Computed values

[r²SCAN] magnesium cadmium ruthenium oxide MgCd2RuO6 [P21/c]: site moments (Ru) = 1.13 μB